Calculated properties

Sr2ZrRuO6 (space group P4/mmm) was studied in DFT-r2SCAN (remark: not the ground state), where its unit cell volume (Z = 1) equals 133.0 Å³. V2ZnN (space group R-3m) was studied in PET-OMat-S (machine-learned potential), where its unit cell volume (hexagonal axes) equals 142.4 Å³ and its number of formula units Z equals 3. Within DFT-r2SCAN, Be4Te3Se (space group P-4m2) is found to have a unit cell volume of 169.8 Å³, a number of formula units Z of 1 and a volume per atom of 21.22 Å³. potassium hexahydridoplatinate (K2PtH6) (space group Fm-3m) was studied in DFT-PBEsol, where its unit cell volume (36 atoms) equals 515.7 Å³. SrZn2N2 (space group P-3m1) was studied in DFT-r2SCAN, where its unit cell volume (5 atoms) equals 67.45 Å³. Within DFT-r2SCAN, La3CuAl3 (space group C2/m) is found to have a unit cell volume of 693.3 Å³ and a number of formula units Z of 4. CaRh3Ge2 (space group P6/mmm) was studied in DFT-r2SCAN, where its unit cell volume (6 atoms) equals 102.3 Å³. Cs2MoO2S2 (space group C2/c) was studied in DFT-HSE06, where its unit cell volume equals 851.1 Å³ and its number of formula units Z equals 4. Within DFT-PBE, VNiP (space group Pnma) is found to have a unit cell volume of 140.4 Å³ and a number of atoms in the cell of 12. Hf3ZrC2N2 (space group P-6m2) was studied in DFT-HSE06, where its unit cell volume equals 97.13 Å³ and its number of formula units Z equals 1. LaSeCl (space group Pmmn) was studied in PET-OMat-S+D3(BJ) (machine-learned potential), where its unit cell volume (Z = 2) equals 173.0 Å³. K2NaBiBr6 (space group P21/c) was studied in r²SCAN+rVV10, where its unit cell volume equals 651.6 Å³ and its number of formula units Z equals 2. Y3Ga (space group Pm-3m) was studied in AM05, where its unit cell volume equals 102.1 Å³ and its number of atoms in the cell equals 4. Ru2CoIrSi8 (space group R3m) was studied in SevenNet-l3i5 (machine-learned potential), where its unit cell volume (hexagonal axes) equals 521.5 Å³ and its number of atoms in the cell equals 36. Within DFT-PBE, LiPt3B (space group P-62m) is found to have a unit cell volume (15 atoms) of 210.8 Å³. Within DFT-r2SCAN, Ho4OsZn3 (space group P4/mmm) is found to have a unit cell volume (Z = 1) of 170.2 Å³. VNbO4 (space group P-4m2) was studied in DFT-PBEsol, where its unit cell volume (Z = 1) equals 58.84 Å³. La4GeI5 (space group C2/m) was studied in DFT-PBEsol, where its unit cell volume (Z = 2) equals 740.6 Å³ and its volume per atom equals 37.03 Å³. Cu3Ag4AuAl (space group Cm) was studied in PET-OMat-S (machine-learned potential), where its unit cell volume (Z = 2) equals 279.5 Å³ and its volume per atom equals 15.53 Å³. Na7Lu8PtS16 (space group P1) was studied in DFT-HSE06, where its unit cell volume equals 703.4 Å³ and its number of atoms in the cell equals 32. Sc6Ru3Rh2 (space group Immm) was studied in PET-OMat-S (machine-learned potential), where its unit cell volume equals 395.5 Å³ and its number of atoms in the cell equals 22. cubic titanium carbide was studied in DFT-PBE, where its unit cell volume (Z = 4) equals 81.52 Å³. Within r²SCAN+U+rVV10, Hg2MnF6 (space group P-1) is found to have a unit cell volume of 257.4 Å³ and a number of atoms in the cell of 18. SnGeF4 (space group P21) was studied in DFT (LDA) (remark: doubtful: it relaxed to a cell whose proportions differ from the given one's by over 8%), where its unit cell volume equals 168.8 Å³ and its number of formula units Z equals 2. Within rev-vdW-DF2, PbSi4C4Sn (space group R3m) is found to have a unit cell volume (hexagonal axes) of 425.6 Å³, a number of atoms in the cell of 30 and a volume per atom of 14.19 Å³. Within r²SCAN+U, Li4NiRuO6 (space group C2) is found to have a unit cell volume of 207.6 Å³ and a number of atoms in the cell of 24. InGa2P2As (space group Imm2) was studied in PET-OMAD-S (machine-learned potential), where its unit cell volume (Z = 2) equals 270.8 Å³ and its volume per atom equals 22.56 Å³. PbSrHf2O6 (space group P4/mmm) was studied in SevenNet-0 (machine-learned potential), where its unit cell volume (Z = 1) equals 142.6 Å³. Within AM05, MgSe2 (space group R-3m) is found to have a unit cell volume (hexagonal axes) of 222.8 Å³, a number of atoms in the cell of 9 and a volume per atom of 24.75 Å³. Within r²SCAN+rVV10, CsHIBr (space group Pm) is found to have a unit cell volume of 163.9 Å³ and a number of formula units Z of 1. AgHg2BSe4 (space group Pmn21) was studied in DFT-PBEsol, where its unit cell volume (Z = 2) equals 374.3 Å³ and its volume per atom equals 23.39 Å³. Fr2AuBr7 (space group I4/mmm) was studied in r²SCAN+rVV10, where its unit cell volume equals 726.2 Å³ and its number of formula units Z equals 2.